DFT results

At the LDA level, a freestanding sheet of niobium(IV) selenide (double layer, 180° relative rotation, Se facing a hollow of the other layer) shows a density of states within about 0.2 eV of the Fermi level of 0.864 states/eV per atom.
At the RPBE level, copper (Fm-3m, no. 225) (-1.6% isotropic strain within the (001) plane) shows a density of states within about 0.2 eV of the Fermi level of 0.298 states/eV per atom, a mean Fermi velocity of 11.20 10⁵ m/s, a Drude plasma energy (mean over directions) of 8.966 eV, a Drude plasma energy (in the basal plane) of 8.944 eV, a Drude plasma energy (along c) of 9.008 eV and a resistivity times mean free path, ρλ (mean over directions) of 6.883 10⁻¹⁶ Ω m². Experimentally, unstrained Cu (Fm-3m) has a plasma energy of 9 eV (approximate, Drude plasma energy), a plasma energy of 9.04 eV (unscreened Drude value) and a plasma energy of 9.3 eV (bulk).
At the PBE level, rock-salt lanthanum monosulphide (Fm-3m, no. 225) shows a density of states within about 0.2 eV of the Fermi level of 0.488 states/eV per atom and a mean Fermi velocity of 8.361 10⁵ m/s.
According to PBE+SOC, W$_{3}$Ag (Pm-3m, no. 221) has a density of states within about 0.2 eV of the Fermi level of 0.608 states/eV per atom and a mean Fermi velocity of 5.569 10⁵ m/s.
According to PBEsol, fcc platinum has a density of states within about 0.2 eV of the Fermi level of 1.784 states/eV per atom, a mean Fermi velocity of 4.312 10⁵ m/s, a Drude plasma energy (mean over directions) of 8.895 eV and a resistivity times mean free path, ρλ (mean over directions) of 3.449 10⁻¹⁶ Ω m². Experimentally, it has a plasma energy of 5.1 eV.
According to PBE, AgCu$_{2}$Sb (P-6m2, no. 187) (constrained to the InCu$_{2}$Sb lattice) has a density of states within about 0.2 eV of the Fermi level of 0.497 states/eV per atom and a mean Fermi velocity of 7.853 10⁵ m/s.
According to r²SCAN, the (100) surface of NbWSi4 (Cmmm) (4.6 Å film) (remark: doubtful) has a density of states within about 0.2 eV of the Fermi level of 0.625 states/eV per atom.
At the r²SCAN level, LaZn$_{5}$ (P6/mmm, no. 191) shows a density of states within about 0.2 eV of the Fermi level of 0.359 states/eV per atom.